Calculations on AgCs<sub>3</sub>Te (Cmc2<sub>1</sub>, No. 36) with PBE yield a ρ of 3.56 g cm⁻³, a ΔE vs. competing phases of 82 meV atom⁻¹ and a cohesive energy E<sub>c</sub> of 1.96 eV atom⁻¹.